{"compound": "Al4Sc2InN7", "space_group": "R3m, rhombohedral", "system": "under biaxial strain of +1% in the (0001) plane", "method": "HSE06", "calculated min. direct gap [eV]": 2.709}
{"compound": "α-FeP4", "space_group": "P21/c", "system": "on the r2SCAN structure", "method": "G0W0 and the Wannier-Mott model, for the lowest exciton, which may be dark or indirect", "remark": "with the binding by the Wannier–Mott model", "calculated optical band gap [eV]": 1.26, "measured": "band gap 0.32 eV (monoclinic, 300 K, thermal gap, twice the resistivity activation energy, resistivity vs temperature)"}
{"compound": "SrPbPBr", "space_group": "R3m, rhombohedral", "method": "vdW-DF-cx", "average electron effective mass [m_0]": 0.28}
{"compound": "Ni13Nd3B2", "space_group": "P6/mmm, hexagonal", "method": "LAK", "ΔHf [eV per atom]": -0.25}
{"compound": "Sc5In", "space_group": "Cm", "method": "r2SCAN", "largest sphere-integrated spin magnetisation [μB]": 0.43}
{"compound": "Cu7Mg2Y3", "space_group": "R-3m, rhombohedral", "method": "r2SCAN", "maximum ρλ over the transport axes [×10⁻¹⁶ Ω m²]": 13.0}
{"compound": "TiZrC", "space_group": "Pmmn, orthorhombic", "method": "r2SCAN", "log-log slope of magnetic moment versus volume": -1.08, "modulus of hydrostatic compression [GPa]": 128}
{"compound": "Ni2La3P2N3 (103)", "space_group": "I4/mmm, tetragonal", "system": "top layer half a layer of La, then La and Ni", "method": "r2SCAN", "mean of the two principal surface stresses (tension positive) [N/m]": 0.0}
{"compound": "FeTa4P (001)", "space_group": "P4/mcc, tetragonal", "system": "top layer 4 Ta, then FeP", "method": "r2SCAN", "WF [eV]": 4.41}
{"compound": "CuIr2Mg3 (100)", "space_group": "Cmmm, orthorhombic", "system": "6.4 Å thick film", "method": "PET-MAD-S 1.6 (machine-learned potential)", "specific surface energy [J m-2]": 1.72}
{"compound": "amorphous As41Te59", "method": "r2SCAN+rVV10", "remark": "a learned potential made the glass", "mass density (ρ) [g cm⁻³]": 5.38}
{"compound": "Rb2In2Te6O16", "space_group": "P-1, triclinic", "system": "Te-on-In antisite (Te_In), Wyckoff position 1f (0.5, 0, 0.5)", "method": "r2SCAN with HSE06 band edges", "remark": "further charges may be stable", "(3+/1+) charge transition level above the VBM [eV]": 1.40, "(3+/1+) charge transition level below the CBM [eV]": 2.91}
{"compound": "baddeleyite-type HfO2", "system": "C-vacancy pair (C_O–V_O)", "method": "PBE0", "remark": "C_O–v_O(+6) may not be converged", "pair binding energy (isolated defects minus complex) for C_O^{4+} + V_O^{2+} → (C_O-V_O)^{6+} [eV]": -0.63}
{"compound": "Ge3N4", "space_group": "I41/amd, tetragonal", "system": "substitutional Mn on the Ge site (Mn_Ge) (6-fold site), substituted fraction x = 1/12", "method": "r2SCAN", "total spin moment ms of the cell [μB]": 3, "maximum local spin moment [μB]": 2.945}
{"compound": "CrZnO4", "space_group": "Cmcm, orthorhombic", "method": "the Bethe-Salpeter equation (on r2SCAN's bands)", "BSE binding energy of the lowest singlet exciton [eV]": 0.865, "E(S1) − E(T1) [meV]": 445.2, "polarization-maximized oscillator strength of the lowest bright excitonic transition [per nm³]": 1.9, "total oscillator strength of the first bright excitonic transition [per nm³]": 0.63, "E(first non-dark singlet) − E(S1) [meV]": 0.000, "energy of the first bright exciton relative to the lowest singlet exciton [meV]": 204}
{"compound": "Y2NiIr4Si3", "space_group": "P-4m2", "method": "r2SCAN", "average atomic basin volume of yttrium from Bader analysis [Å3]": 14.2, "average atomic basin volume of nickel from Bader analysis [Å3]": 12.0, "average atomic basin volume of iridium from Bader analysis [Å3]": 23.2, "average atomic basin volume of silicon from Bader analysis [Å3]": 10.4}